Cs$_{2}$Co$_{2}$O$_{5}$ [R32, no. 155]
functional: r²SCAN+U
cell volume (hexagonal axes): 601.0 Å³
number of formula units Z: 3

NaLi$_{3}$U$_{2}$Se$_{6}$ [C2/m, no. 12]
functional: DFT-r2SCAN
cell volume: 569.3 Å³
number of formula units Z: 2

CuAsTe [Pbcn, no. 60]
functional: DFT-r2SCAN
cell volume (Z = 8): 593.0 Å³

C$_{14}$H$_{14}$N$_{2}$Na$_{2}$O$_{5}$ [Pc, no. 7]
functional: r²SCAN+rVV10
cell volume (74 atoms): 663.0 Å³